Computed values

According to DFT (r2SCAN), Ba2PtAu (P21/m) has an interband part of Im ε(ω) at a photon energy of 0.5 eV of 8.6, an interband part of Im ε(ω) at a photon energy of 0.75 eV of 6.7, an interband part of Im ε(ω) at a photon energy of 1 eV of 6.7, an interband part of Im ε(ω) at a photon energy of 1.25 eV of 6.3, an interband part of Im ε(ω) at a photon energy of 1.5 eV of 5.2 and an interband part of Im ε(ω) at a photon energy of 2 eV of 13.

According to DFT (r2SCAN), InZn2TiHf (Amm2) has an interband part of Im ε(ω) at a photon energy of 3 eV of 12 and an interband part of Im ε(ω) at a photon energy of 5 eV of 11.

At the DFT (r2SCAN) level, Al4Au2Sr3 (C2/m) shows an interband part of Im ε(ω) at a photon energy of 0.5 eV of 47, an interband part of Im ε(ω) at a photon energy of 0.75 eV of 41, an interband part of Im ε(ω) at a photon energy of 1 eV of 32, an interband part of Im ε(ω) at a photon energy of 1.25 eV of 24, an interband part of Im ε(ω) at a photon energy of 1.5 eV of 21 and an interband part of Im ε(ω) at a photon energy of 2 eV of 14.

According to DFT (r2SCAN), FeY2B10 (Pbam) has an interband part of Im ε(ω) at a photon energy of 3 eV of 12 and an interband part of Im ε(ω) at a photon energy of 5 eV of 9.4.